We ran PET-OMat-S (machine-learned potential) on Ga₂PAs (space group C2/m) and found that its unit cell volume (16 atoms) is 362.6 Å³.

When Ag₄CrIr₃(SO₄)₈ (space group P1̄) is calculated with r2SCANh, the unit cell volume (Z = 1) is 601.0 Å³.

When iron platinum (space group R3̄m) is calculated with DFT (PBEsol), the unit cell volume (hexagonal axes) is 81.15 Å³ and the number of atoms in the cell is 6.

When Ag₂Hg₄InGaSe₈ (space group Pm) is calculated with DFT (r2SCAN), the unit cell volume (16 atoms) is 448.4 Å³ and the volume per atom is 28.02 Å³.

We ran DFT (PBEsol) on GePb₇ (space group P4̄3m) and found that its unit cell volume is 306.3 Å³ and its number of formula units Z is 1.

When Sc₄Pt₃Sn (space group Pmm2) is calculated with DFT (PBEsol), the unit cell volume is 153.3 Å³, the number of atoms in the cell is 8 and the volume per atom is 19.16 Å³.

We ran DFT (LDA) on wurtzite indium phosphide (space group P6₃mc) and found that its unit cell volume (4 atoms) is 100.4 Å³.

When Al₂Ga₂N₂PAs (space group Cm) is calculated with MACE-MPA-0 (machine-learned potential) (remark: doubtful: it relaxed to a cell whose proportions differ from the given one's by over 8%), the unit cell volume (Z = 4) is 503.8 Å³ and the volume per atom is 15.75 Å³.

We ran DFT (PBEsol) on SiSn (space group R-3m) and found that its unit cell volume (hexagonal axes) is 320.2 Å³ and its number of formula units Z is 6.

When ZnAl₂SnSb₄ (space group I4̄2m) is calculated with hybrid DFT (HSE06), the unit cell volume is 487.8 Å³ and the number of formula units Z is 2.

We ran vdW-DF3-opt2 on CoCuInBi (space group Pmn2₁) and found that its unit cell volume (8 atoms) is 141.9 Å³.

When delafossite CuGaO2 (space group R-3m) is calculated with DFT (r2SCAN), the unit cell volume (hexagonal axes) is 130.7 Å³ and the number of atoms in the cell is 12.

When SrMgO₄ (space group C2) is calculated with WC, the unit cell volume (12 atoms) is 147.2 Å³ and the volume per atom is 12.27 Å³.

We ran GAM on Co2Pd3Ni3 (space group Pmmm) and found that its unit cell volume (8 atoms) is 104.9 Å³.

When WMoSe4 (space group P-6m2) is calculated with PBE+D3(BJ), the unit cell volume is 118.8 Å³ and the number of atoms in the cell is 6.

When Sr₂Ga₃Ge₄ (space group Cmce) is calculated with DFT (r2SCAN), the unit cell volume (Z = 4) is 775.8 Å³.

When BaCaRu₂O₆ (space group P4/mmm) is calculated with MACE-MPA-0 (machine-learned potential), the unit cell volume is 127.7 Å³ and the number of formula units Z is 1.

When Sc₃AgAu₂Al₃ (space group P31c) is calculated with hybrid DFT (HSE06), the unit cell volume is 332.9 Å³ and the number of formula units Z is 2.

When tantalum nickel sulfide (space group Cmcm) is calculated with LAK, the unit cell volume (Z = 4) is 672.6 Å³.

We ran PET-MAD-S 1.6 (machine-learned potential) on Li₂CdSiSeS₂Te (space group P1) and found that its unit cell volume is 188.1 Å³, its number of atoms in the cell is 8 and its volume per atom is 23.51 Å³.

We ran r2SCAN+U on Li₇Fe₅O₁₂ (space group C2) and found that its unit cell volume (Z = 2) is 416.2 Å³.

We ran SevenNet-l3i5 (machine-learned potential) on GeSiO4 (space group F-43m) and found that its unit cell volume (24 atoms) is 459.5 Å³.

We ran hybrid DFT (HSE06) on hexagonal YGaO₃ (space group P6₃cm) and found that its unit cell volume is 367.5 Å³ and its number of atoms in the cell is 30.

When Pd₃Cu₂AuIn₆ (space group R3̄) is calculated with hybrid DFT (HSE06), the unit cell volume (hexagonal axes) is 737.3 Å³ and the number of atoms in the cell is 36.

We ran MS-PBEl on TaMo₂Ga (space group P4/mmm) and found that its unit cell volume is 63.44 Å³, its number of formula units Z is 1 and its volume per atom is 15.86 Å³.

When RhCu2Al4 (space group Cmmm) is calculated with BEEF-vdW, the unit cell volume is 206.3 Å³, the number of formula units Z is 2 and the volume per atom is 14.74 Å³.

We ran rev-vdW-DF2 on MoSSe (space group Cm) and found that its unit cell volume (Z = 8) is 460.1 Å³.

We ran DFT (PBEsol) on Zr3Co4Ge4 (space group Immm) and found that its unit cell volume is 320.3 Å³ and its number of atoms in the cell is 22.

When ZnBeGe2N4 (space group I-4) is calculated with hybrid DFT (HSE06), the unit cell volume (16 atoms) is 163.5 Å³ and the volume per atom is 10.22 Å³.

When HfZrTi₂Re₈ (space group P3m1) is calculated with DFT (PBE), the unit cell volume is 203.0 Å³ and the number of atoms in the cell is 12.

We ran PET-OMat-S (machine-learned potential) on Cr₂GaB (space group P6₃/mmc) and found that its unit cell volume is 92.47 Å³ and its number of atoms in the cell is 8.

When Ag₂InAlSeS₃ (space group P1) is calculated with DFT (LDA), the unit cell volume is 178.0 Å³ and the number of formula units Z is 1.